formula	symmetry	case	method	remark	result
Ba₂Te₃	P1̄, #2	-	r2SCAN+rVV10	without LO-TO splitting	ω_max(Γ) 117 cm-1
ScTi₂Pd₃	Cmmm, #65	-	r2SCAN meta-GGA	-	Sc-3d N(E_F) per eV per Sc atom 0.80; Ti-3d N(E_F) per eV per Ti atom 1.21; Pd-4d N(E_F) per eV per Pd atom 0.24
TbPt₂In	P6₃/mmc, #194	-	r2SCAN meta-GGA	-	ΔE_f -1.1 eV atom⁻¹
trigonal Se	P3121	Se vacancy	r2SCAN+rVV10 with HSE06 band edges	From another starting structure this defect rearranged the whole cell, so a lower form exists, its energies are upper limits, and its levels may be wrong	0–0 transition energy for hole capture starting from charge state -2 1.04 eV; Franck–Condon shift for hole capture at charge -2 0.37 eV; mean phonon energy of the q → q + 1 hole-capture transition with q = -2 10 meV; lower bound on the Huang–Rhys factor S for hole capture in charge state -2 35.3; crossing-point barrier for nonradiative multiphonon hole capture by the center in charge state -2 0.31 eV; photoluminescence peak energy for radiative recombination of a valence-band hole with the defect in charge state -2 0.68 eV
Y₃GaO₆	Cmc2₁, #36	V_O migration, ion charge: -2, path: the easiest	HSE06 on a learned potential's paths	-	migration barrier E_m 0.83 eV
InGaB₂P₄	P1, #1	-	HSE06 hybrid DFT	-	theoretical energy band gap 1.0 eV
Cs2Ba3Cu2Sb2S10	C2/m	O on S's site, site 8j at 0.17 0.26 0.23, in the growth that favours it most	r2SCAN+rVV10 with HSE06 band edges	further charges may be stable	formation energy (E_F = E_g/2) 0.86 eV
La₂AlCrO₆	C2/m, #12	-	r2SCAN+U	-	number of 3d electrons per chromium atom in filled states 4.1; DOS-weighted average of E − E_VBM over occupied Cr 3d states -2.31 eV; number of 2p electrons per oxygen atom in filled states 4.9; DOS-weighted average of E − E_VBM over occupied O 2p states -3.14 eV
TiZn₂Ga	P4/mmm, #123	-	r2SCAN meta-GGA	-	zz component of the Ti electric-field-gradient tensor in its principal axis system 0.26 ×10²¹ V/m²; electric field gradient asymmetry η at the titanium nucleus 0.00; magnitude of C_Q(Ti) 1.57 MHz; Ti NQR frequency ν_NQR (highest line) 0.336 MHz; zz component of the Zn electric-field-gradient tensor in its principal axis system 4.47 ×10²¹ V/m²; electric field gradient asymmetry η at the zinc nucleus 0.22
NaLiHfO₃	C2/c, #15	-	r2SCAN meta-GGA	-	magnitude of C_Q(Li) 0.277 MHz; Li NQR frequency ν_NQR (highest line) 0.139 MHz; zz component of the Hf electric-field-gradient tensor in its principal axis system -6.29 ×10²¹ V/m²; electric field gradient asymmetry η at the hafnium nucleus 0.08; magnitude of C_Q(Hf) 513 MHz; Hf NQR frequency ν_NQR (highest line) 110 MHz
Rb₃Na₂As₄	C2/m, #12	-	r2SCAN+rVV10	-	shortest As–As distance 2.43 Å; d_NN(Na–As) 2.97 Å; d_NN(Rb–As) 3.45 Å
ZnGaAlO₄	Imma, #74	(001) face, terminated by a half-occupied layer of Zn over 2 O and, on the other side, terminated by a half-occupied layer of Zn over Al₂O₄	r2SCAN meta-GGA	-	averaged surface energy E_surf 1.53 J/m^2; occupied surface-state level above the bulk VBM 0.51 eV; lowest empty surface level below the bottom of the conduction band 0.32 eV; mean tensile surface stress τ (in-plane average) 0.8 N/m
KIO4	I41/a	electrons	r2SCAN with spin–orbit coupling	-	thermopower S with 1e+18 carriers/cm³ at 600 K -546 μV K⁻¹; thermopower S with 1e+19 carriers/cm³ at 600 K -349 μV K⁻¹; thermopower S with 1e+20 carriers/cm³ at 600 K -166 μV K⁻¹; thermopower S with 1e+21 carriers/cm³ at 600 K -49 μV K⁻¹
HfTi₃O₈	Cm, #8	(100) biaxial strain, ε = -1%	GGA-PBEsol	-	theoretical minimum direct band gap 2.629 eV
TiSn3S7Se	R3m	-1% uniaxial strain along [0001]	LAK	-	theoretical energy band gap 1.0 eV
Y₂Au₁₂Si₇	P3̄, #147	-	r2SCAN meta-GGA	-	density of states at the Fermi energy including spin-orbit interaction 0.29 per eV per atom
BaZn₂Si₂O₇	Cmcm, #63	(011) face	r2SCAN meta-GGA	-	surface energy per unit area 0.9 J/m^2
PrCd3	Fm-3m	(211) surface	r2SCAN meta-GGA	-	E_vac − E_F 3.5 eV
Ba₂LaFeO₅	P2₁/c, #14	-	r2SCAN+U shifted to the HSE06 gap	-	long-wavelength index of refraction 1.95; high-frequency dielectric constant ε_∞ 3.80; 589 nm refractive index 1.99; long-wavelength birefringence 0.027; birefringence (λ = 589 nm) 0.029; reciprocal dispersive power 31
MgAg₂In	Fm3̄m, #225	-	r2SCAN meta-GGA	-	density 7.87 g/cm^3; ΔE vs. competing phases -9 meV per atom; cohesive energy per atom 2.62 eV atom⁻¹; N(E_F) 0.20 per eV per atom
CrSnSe₃	R3̄, #148	-	r2SCAN meta-GGA	-	zz component of the Cr electric-field-gradient tensor in its principal axis system -0.21 ×10²¹ V/m²; electric field gradient asymmetry η at the chromium nucleus 0.00; magnitude of C_Q(Cr) 0.750 MHz; Cr NQR frequency ν_NQR (highest line) 0.375 MHz; zz component of the Sn electric-field-gradient tensor in its principal axis system 3.37 ×10²¹ V/m²; electric field gradient asymmetry η at the tin nucleus 0.00
PtNi2Pb	I-4m2	on the lattice of PtNi2Ga	PBEsol+SOC	-	theoretical energy band gap 0.0 eV
NaPd₆Si₄	P6̄m2, #187	-	r2SCAN meta-GGA	-	ε_2^inter(0.5 eV) 56; ε_2^inter(0.75 eV) 47; ε_2^inter(1 eV) 54; ε_2^inter(1.25 eV) 34; ε_2^inter(1.5 eV) 20; ε_2^inter(2 eV) 14
α-alumina	-	Cl_O-Si_Al pair	PBE0	-	(0/+2) defect level above the top of the valence band 6.47 eV; (-1/0) defect level above the top of the valence band 7.59 eV